First-principles data

Formula & Space group & Method & Remark & Result \\
\hline
LuGaSn2 & P4/nmm & r2SCAN meta-GGA & - & unit cell volume (8 atoms) 182.6 Å³ \\
orthorhombic Al2Pt3Ni3 & Fmmm & HSE06 hybrid DFT & doubtful: the cell isn't fully relaxed & unit cell volume (32 atoms) 421.7 Å³; volume per atom 13.18 Å³ \\
trigonal ReSnW2S8 & P3m1 & PBE+D3(BJ) & - & unit-cell volume (12 atoms) 221.7 Å³ \\
Heusler LiAg2In & Fm-3m & HSE06 hybrid DFT & - & cell volume V 288.4 Å³; number of atoms in the cell 16 \\